First-principles data

With DFT (PBE), we obtain for Al3Ni2Sc3 in P-62m a unit cell volume of 138.3 Å³ and a number of formula units Z of 1.

Calculations on Al2Ga2InScN6 in Cm with DFT (r2SCAN) yield a unit-cell volume (Z = 2) of 293.5 Å³ and a volume per atom of 12.23 Å³.

Calculations on cubic TiCaO3 with AM05 yield a unit cell volume of 56.85 Å³ and a number of formula units Z of 1.

Calculations on MoWGe4 in Cmmm with SevenNet-0 (machine-learned potential) yield a volume of the conventional unit cell of 185.6 Å³ and a number of formula units Z of 2.